First-principles data

PET-OMAD-S (machine-learned potential) gives Cd2Sn2STe3 (P4/mmm) a C44 of 13.65 GPa, an isotropic Poisson ratio (VRH) of 0.307, a speed of sound (longitudinal, polycrystalline) of 3.422 km s⁻¹, a transverse wave speed cT in a polycrystalline solid of 1.804 km s⁻¹ and a θD^el of 200.1 K.

rigid-ion Morse (force field) predicts that Mg2GeO4 (magnesium orthogermanate) (P-3m1) has a C44 of 53.78 GPa, a frequency of the highest optical mode at Γ in the computed cell of 882.5 cm-1, an isotropic Poisson ratio (VRH) of 0.307, a speed of sound (longitudinal, polycrystalline) of 6.684 km s⁻¹, a transverse wave speed cT in a polycrystalline solid of 3.529 km s⁻¹ and a θD^el of 521.8 K. In experiments on Mg2GeO4 (olivine structure, Pnma), the longitudinal speed of sound is 7.4 km/s (polycrystal, bulk density 4.028 g/cm3) and the transverse speed of sound is 4.4 km/s (polycrystal, bulk density 4.028 g/cm3).

PET-OMat-S (machine-learned potential) predicts that AgZn2GaS4 (I-42m) has a C44 of 35.24 GPa, an isotropic Poisson ratio (VRH) of 0.321, a speed of sound (longitudinal, polycrystalline) of 4.836 km s⁻¹, a transverse wave speed cT in a polycrystalline solid of 2.485 km s⁻¹ and a θD^el of 299.7 K.

GFN1-xTB (tight binding) gives Ag8Ga (I4/mmm) a C44 of 27.30 GPa, an isotropic Poisson ratio (VRH) of 0.417, a speed of sound (longitudinal, polycrystalline) of 3.624 km s⁻¹, a transverse wave speed cT in a polycrystalline solid of 1.370 km s⁻¹ and a θD^el of 174.5 K.

DFT (PBEsol) predicts that HgZnSe2 (P63mc) has a C44 of 16.94 GPa, an isotropic Poisson ratio (VRH) of 0.347, a speed of sound (longitudinal, polycrystalline) of 3.430 km s⁻¹, a transverse wave speed cT in a polycrystalline solid of 1.661 km s⁻¹ and a θD^el of 188.9 K.

PET-OMAD-S (machine-learned potential) predicts that Sn4CdTe5 (I4) has a C44 of 10.38 GPa, an isotropic Poisson ratio (VRH) of 0.294, a speed of sound (longitudinal, polycrystalline) of 3.205 km s⁻¹, a transverse wave speed cT in a polycrystalline solid of 1.730 km s⁻¹ and a θD^el of 184.8 K.

PET-OMat-S (machine-learned potential) gives TaRhCo2 (P4/mmm) a C44 of 178.7 GPa, an isotropic Poisson ratio (VRH) of 0.264, a speed of sound (longitudinal, polycrystalline) of 5.708 km s⁻¹, a transverse wave speed cT in a polycrystalline solid of 3.235 km s⁻¹ and a θD^el of 455.5 K.

PET-MAD-S 1.6 (machine-learned potential) predicts that YScAl6 (P4/mmm) has a C44 of 66.90 GPa, an isotropic Poisson ratio (VRH) of 0.181, a speed of sound (longitudinal, polycrystalline) of 6.817 km s⁻¹, a transverse wave speed cT in a polycrystalline solid of 4.256 km s⁻¹ and a θD^el of 530.6 K.